Computed values

formula; space group; method; unscreened plasma frequency [eV]; root-mean-square Fermi velocity [×10⁵ m/s]; λ × ρ0 [×10⁻¹⁶ Ω m²]; smallest principal plasma frequency [eV]; maximum Drude plasma frequency [eV]; figure of merit ρλ along the optimal transport axis [×10⁻¹⁶ Ω m²]
ScZr5Ga3; No. 193; r2SCAN; 3.41; 3.42; 15.6; 2.36; 4.87; 7.84
CrNi6Ga; No. 123; r2SCAN; 3.28; 2.24; 12.9; 2.92; 3.45; 11.6
YFe4Al8; I4/mmm; r2SCAN; 3.93; 4.27; 15.4; 3.02; 4.32; 12.8
MgPd2Al; No. 123; r2SCAN; 7.31; 9.26; 8.91; 6.69; 7.61; 8.51
TiAgB; No. 160; r2SCAN; 1.77; 1.95; 36.5; 1.19; 2.00; 28.9
Ti2PdZn; No. 139; r2SCAN; 5.35; 4.63; 8.46; 5.24; 5.40; 8.00
Fe6GaAl5; Cmmm; r2SCAN; 1.98; 2.98; 41.6; 1.86; 2.06; 38.0
MgTiPd6; No. 123; r2SCAN; 4.44; 3.83; 11.2; 3.59; 4.82; 10.2